P4S3 (space group Pnma)
functional: r2SCAN+rVV10
volume of the conventional unit cell (28 atoms): 681.0 Å³

rutile GeO$_2$
functional: r2SCAN
unit cell volume: 55.80 Å³
number of atoms in the cell: 6
volume per atom: 9.300 Å³

Co$_2$PtCu$_4$ (space group P1)
functional: MACE-MPA-0 (machine-learned potential)
unit cell volume (7 atoms): 85.97 Å³

Mn$_5$AgAs$_2$ (space group Pmmn)
functional: r2SCAN+rVV10
unit cell volume: 1247 Å³
number of atoms in the cell: 80